C2H9N4O5P [P-1, No. 2] by r²SCAN+rVV10 => m_h* (∥ c) 2.8 m0, m* of holes at 15° from the normal to (100) 22 m0
Bi2Cl12Cs4Cu [C2/m, No. 12] by r²SCAN+rVV10 => effective mass of holes at 10° to the a-axis 1.3 m0, m*_h,b 3.4 m0, hole eff. mass (10° from ab-plane normal) 7.9 m0
IrK3O6Rh2 [C2/m, No. 12] by r²SCAN => hole mass along the a-axis 4.4 m0, m*_h,b 4.4 m0
FrLuSe2 [R-3m, No. 166] by r²SCAN+rVV10 => hole eff. mass (ab plane) 0.52 m0, m_h* (∥ c) 4.9 m0